First-principles data

## VYO₄ (I4₁/amd, no. 141)
r²SCAN results
electron polaron level below the CBM: 1.28 eV
self-trapping energy E_ST for electrons: 0.39 eV